DFT results

## monoclinic Ga2O3, pair made of an iron dopant on a gallium site and a sulfur dopant on an oxygen site
PBE0 results
remark: Fe_Ga–S_O(+5) may not be converged; Fe_Ga–S_O(+4) may not be converged; the host may rearrange around Fe_Ga–S_O(+5)
(4+/5+) thermodynamic transition level above the valence band edge: 1.21 eV

## alpha-Si3N4 (space group P31c), interstitial aluminum
HSE06 results
remark: further charges may be stable
(2+/3+) thermodynamic transition level above the valence band edge: 1.84 eV
(2+/3+) thermodynamic transition level below the conduction band edge: 4.30 eV
(+/2+) thermodynamic transition level above the valence band edge: 2.37 eV
(+/2+) thermodynamic transition level below the conduction band edge: 3.76 eV

## rhombohedral CdAlSbS (space group R3m), indium dopant on a cadmium site
HSE06 results
remark: further charges may be stable
(0/+) thermodynamic transition level above the valence band edge: 1.02 eV
(0/+) thermodynamic transition level below the conduction band edge: 0.02 eV

## Be2C (space group Fm-3m), Al on C's site
r²SCAN with HSE06 band edges results
remark: further charges may be stable
(−/0) thermodynamic transition level above the valence band edge: 1.41 eV
(−/0) thermodynamic transition level below the conduction band edge: 0.50 eV

## silicon-nitrogen-oxygen glass (36.4 at.% Si, 18.2 at.% N and 45.5 at.% O), interstitial cobalt, avg. over sites
r2SCAN results
remark: the same calculation in HSE06 failed its lab check in oxides; a learned potential made the glass
(+/2+) thermodynamic transition level above the valence band edge: 0.22 eV
(0/+) thermodynamic transition level above the valence band edge: 2.10 eV

## HfZrO4 (space group P21), Y on Zr's site
r²SCAN with HSE06 band edges results
(−/0) thermodynamic transition level above the valence band edge: 0.76 eV
(−/0) thermodynamic transition level below the conduction band edge: 4.94 eV

## tetragonal Cs3ZnH5 (space group I4/mcm), cesium self-interstitial
r²SCAN with HSE06 band edges results
(0/+) thermodynamic transition level above the valence band edge: 3.61 eV
(0/+) thermodynamic transition level below the conduction band edge: 0.10 eV

## tetragonal Zn3BeSe4 (space group I-42m), nitrogen dopant on a selenium site
HSE06 results
remark: further charges may be stable
(−/+) thermodynamic transition level above the valence band edge: 0.20 eV
(−/+) thermodynamic transition level below the conduction band edge: 2.77 eV

## monoclinic ZrO2 (space group P21/c), pair made of a fluorine dopant on an oxygen site and a strontium dopant on a zirconium site
HSE06 results
remark: the host may rearrange around F_O–Sr_Zr(+1)
(−/+) thermodynamic transition level above the valence band edge: 1.10 eV
(−/+) thermodynamic transition level below the conduction band edge: 4.10 eV

## MgNb2O6 (space group Pbcn), O vacancy, site 8d at 0.08 0.12 0.59
HSE06 results
remark: further charges may be stable
(2−/−) thermodynamic transition level above the valence band edge: 4.64 eV
(2−/−) thermodynamic transition level below the conduction band edge: 0.67 eV

## alpha-GaN, pair made of a fluorine dopant on a nitrogen site and a zinc dopant on a gallium site
HSE06 results
(−/+) thermodynamic transition level above the valence band edge: 3.15 eV
(−/+) thermodynamic transition level below the conduction band edge: 0.04 eV

## orthorhombic MgHg2S3 (space group Imm2), sulfur-on-mercury antisite defect
HSE06 results
remark: further charges may be stable
(2+/3+) thermodynamic transition level above the valence band edge: 0.03 eV
(2+/3+) thermodynamic transition level below the conduction band edge: 1.51 eV
(+/2+) thermodynamic transition level above the valence band edge: 0.25 eV
(+/2+) thermodynamic transition level below the conduction band edge: 1.29 eV
(0/+) thermodynamic transition level above the valence band edge: 0.78 eV
(0/+) thermodynamic transition level below the conduction band edge: 0.76 eV

## sinoite (Si2N2O), pair made of a boron dopant on a silicon site and a boron dopant on a silicon site
HSE06 results
remark: the host may rearrange around B_Si–B_Si(+1); the host may rearrange around B_Si–B_Si(0)
(0/+) thermodynamic transition level above the valence band edge: 1.08 eV
(0/+) thermodynamic transition level below the conduction band edge: 5.53 eV

## CuGaOS (space group P21/c), N on S's site
r²SCAN with HSE06 band edges results
(−/0) thermodynamic transition level above the valence band edge: 0.13 eV
(−/0) thermodynamic transition level below the conduction band edge: 1.21 eV

## Tm2Ti2O7 (space group Fd-3m), N on O's site, site 48f at 0.42 0.12 0.12
r²SCAN with HSE06 band edges results
remark: 4f levels left out
(2+/3+) thermodynamic transition level above the valence band edge: 1.55 eV
(2+/3+) thermodynamic transition level below the conduction band edge: 2.86 eV

## orthorhombic SrY2S4 (space group Cmcm), interstitial hydrogen
r²SCAN+rVV10 with HSE06 band edges results
remark: further charges may be stable
(−/+) thermodynamic transition level above the valence band edge: 2.17 eV
(−/+) thermodynamic transition level below the conduction band edge: 0.07 eV

## trigonal BaNbSbO6 (space group P-31c), tungsten dopant on a niobium site
HSE06 results
(0/+) thermodynamic transition level above the valence band edge: 3.21 eV
(0/+) thermodynamic transition level below the conduction band edge: 1.00 eV
(−/0) thermodynamic transition level above the valence band edge: 4.02 eV
(−/0) thermodynamic transition level below the conduction band edge: 0.19 eV

## γ-Ba4Ta2O9 (space group P63/m), tungsten dopant on a tantalum site
HSE06 results
(0/+) thermodynamic transition level above the valence band edge: 4.05 eV
(0/+) thermodynamic transition level below the conduction band edge: 1.54 eV
(−/0) thermodynamic transition level above the valence band edge: 4.63 eV
(−/0) thermodynamic transition level below the conduction band edge: 0.96 eV

## double perovskite Ba2YSbO6, fluorine dopant on an oxygen site
HSE06 results
(−/+) thermodynamic transition level above the valence band edge: 4.10 eV
(−/+) thermodynamic transition level below the conduction band edge: 1.63 eV

## monoclinic ZnP2S6 (space group C2/c), aluminum dopant on a zinc site
r²SCAN with HSE06 band edges results
(−/+) thermodynamic transition level above the valence band edge: 1.77 eV
(−/+) thermodynamic transition level below the conduction band edge: 1.27 eV

## tetragonal HfSiO4 (space group I41/amd), silicon-on-hafnium antisite defect
HSE06 results
remark: the host may rearrange around Si_Hf(+2)
(+/2+) thermodynamic transition level above the valence band edge: 0.39 eV
(+/2+) thermodynamic transition level below the conduction band edge: 6.85 eV

## HfOS (space group P213), S vacancy
r²SCAN with HSE06 band edges results
remark: further charges may be stable
(+/2+) thermodynamic transition level above the valence band edge: 2.27 eV
(+/2+) thermodynamic transition level below the conduction band edge: 1.74 eV
(0/+) thermodynamic transition level above the valence band edge: 2.68 eV
(0/+) thermodynamic transition level below the conduction band edge: 1.33 eV

## orthorhombic Sr2ZrO4 (space group Pbam), zirconium-on-strontium antisite defect
r²SCAN with HSE06 band edges results
remark: further charges may be stable
(+/2+) thermodynamic transition level above the valence band edge: 4.39 eV
(+/2+) thermodynamic transition level below the conduction band edge: 0.72 eV

## SrCaZnP2 (space group Cmc21), La on Ca's site
r²SCAN with HSE06 band edges results
(0/+) thermodynamic transition level above the valence band edge: 0.97 eV
(0/+) thermodynamic transition level below the conduction band edge: 0.03 eV